DFT results

Ga3 Nb1 Rh4 (space group Pmma) by DFT (r2SCAN) => per-atom electron population of the occupied Nb(4d) states 4.0, niobium 4d band centre (filled states only, Fermi level at zero) -3.68 eV, per-atom electron population of the occupied Rh(4d) states 8.3, rhodium 4d band centre (filled states only, Fermi level at zero) -3.19 eV, per-atom electron population of the occupied Ga(4s) states 1.0, gallium 4s band centre (filled states only, Fermi level at zero) -7.90 eV
Nb1 Ru1 Ta1 W1 (space group F4̄3m) by DFT (r2SCAN) => average Bader volume per Ta atom 14.2 Å^3, average Bader volume per Nb atom 13.3 Å^3, average Bader volume per W atom 19.0 Å^3, average Bader volume per Ru atom 18.5 Å^3
O1 Se1 Zr1 (space group P4/nmm), (0 0 1)-oriented surface by r²SCAN+rVV10 => surface energy σ 0.20 J m⁻²
Na5CoO2Te (space group P4/mmm) by DFT (r2SCAN) => abs(m_spin) on Co (SOC) 1.68 Bohr magnetons, abs(m_spin) on O (SOC) 0.15 Bohr magnetons